Simulation summary

Fm-3m LiF(100) on I23 Bi12SiO20(100), fit 2 by r2SCAN+rVV10 => ideal work of separation 0.427 J/m2, shortest interfacial contact distance 1.92 angstrom, interface dipole (ID) -0.0971 eV
CoAl(110) on Hf-ended HfB2(0001) (aluminium diboride structure) by r2SCAN+rVV10 => ideal work of separation 4.66 J/m2, interfacial work of adhesion (bounded above by 2γ of the metal) 4.66 J/m2, Young–Dupré contact angle 42 °, equilibrium interfacial distance d0 2.38 angstrom
Ir(111) on Ti-ended PbTiO3(100) (tetragonal perovskite structure) by r2SCAN+rVV10 (remark: this method failed a lab check: a work of adhesion's change between two substrates) => ideal work of separation 1.62 J/m2, interfacial work of adhesion (bounded above by 2γ of the metal) 1.62 J/m2, Young–Dupré contact angle 116 °
C2/m NbAs₂ (10-1) covered by I4₁/amd Sn (101), fit 2 by r2SCAN+rVV10 => ideal work of separation 1.08 J/m2, shortest interfacial contact distance 2.72 angstrom, V_CPD -1.03 eV
P-3m1 HfSe2(0001) on R-3m RbHoSe2(0001) by r2SCAN+rVV10 => ideal work of separation 0.368 J/m2, shortest interfacial contact distance 3.32 angstrom, interface dipole (ID) 3.38 eV
Fm-3m ScS(100) on P63/mmc Ti2AlC(0001) by r2SCAN+rVV10 => ideal work of separation 2.58 J/m2, shortest interfacial contact distance 2.54 angstrom, V_CPD -2.03 eV
Pm-3m RuAl (111) covered by Pnma Ni₂Si (001), fit 4 by r2SCAN+rVV10 => ideal work of separation 5.16 J/m2, shortest interfacial contact distance 2.31 angstrom, V_CPD 0.418 eV
C2/c Ta2O5(100) on Pnma LaFeO3(110) by r2SCAN+rVV10 => ideal work of separation 1.91 J/m2, shortest interfacial contact distance 1.93 angstrom, interface dipole (ID) 2.29 eV
F-43m AlSb (110) covered by Fm-3m PbSe (110) by r2SCAN+rVV10 => ideal work of separation 1.10 J/m2, shortest interfacial contact distance 2.43 angstrom
Fddd Sc₂Te₃ (001) covered by P6/mmm AlB₂ (10-11) by r2SCAN+rVV10 (remark: this method failed a lab check: work of separation) => ideal work of separation 0.48 J/m2
Ia-3 Dy₂O₃ (110) covered by Pm-3m TmTl (110) by r2SCAN+rVV10 (remark: this method failed a lab check: work of separation) => ideal work of separation 2.16 J/m2
P4/mmm Ca₃BN₃ (110) covered by I4/mcm Ta₂Ni (110) by r2SCAN+rVV10 (remark: this method failed a lab check: work of separation) => ideal work of separation 2.88 J/m2